Calculated properties

Task: estimate the r2SCAN result for CaO₄Y₂ (111) in Fd-3m, cubic (terminated by half a plane of Y over Ca).
Answer: filled surface states above valence top 0.53 eV, empty surface states below conduction bottom 2.53 eV and tensile surface stress averaged over directions -1.3 N/m

Q: What does DSH give for AsS₂ in C2/m, monoclinic (uniaxially strained by -1% along [010])?
A: The theoretical band gap is 1.62 eV.

Q: What does r2SCAN with spin–orbit coupling give for AlK₆Na₃Sb₄ in P6₃/mmc, hexagonal?
A: The valence spin splitting is 0.00 meV, the valence spin splitting coefficient α is 0.00 eV Å, the conduction spin splitting is 0.00 meV and the conduction spin splitting coefficient α is 0.00 eV Å.

Task: estimate the HSE06 result for Ti2Te2S in P21/m.
Answer: sizes of the largest moments within atomic spheres (Ti) 0.68 μB

Q: What does PBEsol give for O₄PtSr₂ in Cmmm, orthorhombic?
A: The theoretical smallest direct gap is 1.009 eV.

Task: estimate the r2SCAN+U result for Cs3NiO3 in P-1 (temperature: 300).
Answer: share of the heat-carrying phonons' scattering that is by four-phonon collisions at 300 K by the Boltzmann equation in r2SCAN+U 22.0 % and free path beyond which half of the heat is carried at 300 K by the Boltzmann equation in r2SCAN+U 5.8 nm

Task: estimate the r2SCAN result for Fe₄PS₇ in R3, rhombohedral.
Answer: bulk modulus 150 GPa

Q: What does r2SCAN give for Ca₆O₈Pu in Fm-3m, cubic?
A: The nearest neighbours (Pu–O) is 2.21 Å and the nearest neighbours (Ca–O) is 2.41 Å.

Q: What does SOGGA11 give for Cu₂GaTi in F-43m, cubic?
A: The density of states within about 0.2 eV of the Fermi level is 0.558 states/eV per atom and the mean Fermi velocity is 3.514 10⁵ m/s.

Task: estimate the HSE06 result for CoNb₃O₂₄P₆ in P1, triclinic.
Answer: sizes of the largest moments within atomic spheres (Co) 3.20 μB and sizes of the largest moments within atomic spheres (O) 0.10 μB

Task: estimate the r2SCAN result for B₂H₁₀LiN₂Na in P-1, triclinic.
Answer: gap slope with pressure 36.4 meV/GPa, theoretical gap slope with log volume -0.53 eV, theoretical least direct gap slope with log volume -0.87 eV and hydrostatic bulk modulus 14.6 GPa

Task: estimate the LDA result for rhombohedral double perovskite Ba₂BiO₆Ta (applied [1-100]–[0001] shear of +3.6%) (remark: doubtful).
Answer: hole mass (harmonic mean over directions) 0.418 m_e